DFT results

compound  space group  case  method  formation energy [eV/atom]
Na2PuSnCl8 (sodium plutonium tin chloride)  P2/m, no. 10  -  r²SCAN+rVV10  -1.88
V6CrRu intermetallic  Cmmm, no. 65  -  DFT (r2SCAN)  -0.17
CoRh5Zn4 intermetallic  P4/mmm, no. 123  -  DFT (r2SCAN)  -0.35
La2PSe2TeY2  Pm, no. 6  1/1 superlattice  DFT (r2SCAN)  -1.99
CaC2As2  P-1  -  DFT (r2SCAN)  -0.44
ScHfZnGa intermetallic  P4mm, no. 99  -  DFT (PBEsol)  -0.42
Ba3Bi2S8 (barium bismuth sulfide)  P-3m1, no. 164  -  DFT (PBEsol)  -0.88
NaIrF6 (sodium iridium fluoride)  C2/m, no. 12  -  DFT (r2SCAN)  -2.07
W2S5 (tungsten sulfide)  R3m, no. 160  -  r²SCAN+rVV10  -0.59
Ba6Ni3Sc2IrO18  R-3m  -  hybrid DFT (HSE06)  -2.19
Fe3Ni intermetallic  Cmmm, no. 65  -  DFT (r2SCAN)  -0.03
CoNiPt2 intermetallic  Pmmm, no. 47  Pmmm ordering, 17% unlike pairs  DFT (PBEsol)  -0.09